Compound  Symmetry  Functional  Remark  Result
UGe2  P21/m  DFT (r2SCAN)  -  magnetic moment 0.00 μB/formula unit
YAu4Si2  Cmmm  DFT (r2SCAN)  -  total magnetic moment 0.00 μB per formula unit
C2H4O2Se  P21  r²SCAN+D3  -  net magnetic moment 0.00 μB per formula unit
Ba2MgF6  I4/mmm  r²SCAN+rVV10  -  total magnetic moment 0.00 μB per formula unit
K2Pt  I4/mcm  DFT (r2SCAN)  -  net moment per formula unit 0.25 μB
KLi2As  Pmmn  DFT (r2SCAN)  -  magnetic moment 0.00 μB per formula unit
CaCoO2  Cmmm  HISS  another spin order may be lower  net moment 3.0 μB/formula unit
CsFeMoO5  Pna21  DFT (r2SCAN)  -  net magnetic moment 0.00 μB per formula unit
MnCN2  Pnma  r²SCAN+rVV10  -  total magnetic moment per formula unit 0.00 μB
Y2Pt2Ge3As  Immm  DFT (r2SCAN)  -  total spin moment 0.00 μB per formula unit
Ge5Sb2Te5  Pm  r²SCAN+D4  -  total magnetic moment 0.00 μB per formula unit
NdFeGe2O7  P21/c  r²SCAN+U  4f moments left out  net moment per formula unit 0.00 μB
monoclinic InVO4  C2/m  DFT (r2SCAN)  -  total spin moment per formula unit 0.00 μB
HfMn2Cu  P4/mmm  hybrid DFT (HSE06)  another spin order may be lower  total magnetization 6.18 μB per formula unit
KBaVO4  Pnma  DFT (r2SCAN)  -  magnetic moment 0.00 μB/formula unit
K2NiCl4  I4/mmm  AM05  -  magnetic moment per formula unit 0.44 μB
Mo3VS8  P-6m2  DFT-PBE  -  magnetic moment per formula unit 0.72 μB
ZnRuPd6  P4/mmm  optPBE-vdW  another spin order may be lower  magnetic moment 2.78 μB per formula unit
BaIr2P2  I4/mmm  DFT (r2SCAN)  -  total magnetic moment 0.00 μB per formula unit
ZnMnS2  Pmc21  DFT (r2SCAN)  -  total magnetic moment 0.00 μB/formula unit
Fe7Sn4  P-6m2  WC  another spin order may be lower  net moment 15.11 μB/formula unit
Ti2Hg2C  P-3m1  DFT (r2SCAN)  -  magnetic moment 0.00 μB per formula unit
delafossite CuFeO2  R-3m  r²SCAN+U  -  net magnetic moment 0.00 μB/formula unit
FrCrSe2  R3m  DFT (r2SCAN)  another spin order may be lower  net moment 3.0 μB/formula unit